Calculated properties

Ag5GeO4 (space group No. 14) by hybrid DFT (HSE06) -> calculated band gap 1.69 eV
Nb(110) on TiSi2(111) (C49 structure) by r²SCAN+rVV10 (remark: this method failed its lab check) -> work of separation 3.85 J/m², work of adhesion (at most twice the metal's surface energy) 3.85 J/m², contact angle 56 degrees
ScNiAl4 (space group Pmma) by DFT (r2SCAN) -> mean Bader basin volume (Sc) 12.5 Å³, mean Bader basin volume (Ni) 29.5 Å³, mean Bader basin volume (Al) 13.5 Å³
Ti4MoCo (space group Cmmm), (130) surface by DFT (r2SCAN) -> surface energy 2.08 J/m2
Ba4Nb2WO12 (space group No. 160), hole-type charge carriers by r²SCAN + spin-orbit coupling (remark: The holes are so heavy that they may hop rather than move in bands, which the calculation assumes) -> highest power factor over relaxation time (300 K) 21 ×10¹⁰ W/(m K² s), highest power factor over relaxation time (600 K) 27 ×10¹⁰ W/(m K² s), highest power factor over relaxation time (900 K) 28 ×10¹⁰ W/(m K² s)
Cu2Ga (space group No. 189) by DFT (r2SCAN) -> shear modulus 50.0 GPa, Young's modulus 134 GPa, Poisson ratio 0.34, density 8.67 g/cm³, hydrostatic bulk modulus 138 GPa, universal anisotropy index 0.63
Ti2NbRh3 (space group P4/mmm), (110) surface, 8.2 Å film by DFT-PBEsol -> surface energy 2.28 J/m2
largely disordered AlMg on amorphous HfSiO4 with 7 O/nm² between them by DFT (r2SCAN) (remark: a learned potential made the glass; this method failed its lab check) -> effective work function 3.577 eV
La3BiO3 (space group No. 12) by r²SCAN + spin-orbit coupling (remark: The undoped crystal's own electrons and holes change the coefficient by 10 μV/K or more up to 10¹⁸ per cm³ at 600 K and up to 10¹⁹ at 900 K, and the second set's often at heavier doping and lower temperature too. Those values hang on the gap, and on giving electrons and holes the same relaxation time. r2SCAN usually makes a gap too narrow. HSE06 gives these bands a gap of 0.89 eV) -> undoped conductivity over relaxation time (best conducting, 600 K) 0.054 ×10¹⁸ per Ω m s, undoped conductivity over relaxation time (best conducting, 900 K) 0.97 ×10¹⁸ per Ω m s, undoped conductivity over relaxation time (second, 600 K) 0.0067 ×10¹⁸ per Ω m s, undoped conductivity over relaxation time (second, 900 K) 0.085 ×10¹⁸ per Ω m s, undoped conductivity over relaxation time (third, 600 K) 0.0047 ×10¹⁸ per Ω m s, undoped conductivity over relaxation time (third, 900 K) 0.064 ×10¹⁸ per Ω m s
BaIn2Sn9 (space group No. 166) by DFT (r2SCAN) -> permittivity at 633 nm (ε1) -18, permittivity at 633 nm (ε2) 26
Ni3CuGe2 (space group No. 74) by DFT (r2SCAN) -> states at the Fermi level 0.45 per eV per atom
SrIrIn3Ga (space group No. 51), 193Ir Mössbauer resonance by DFT (r2SCAN) -> isomer shift against Ir metal (Ir) -0.36 mm/s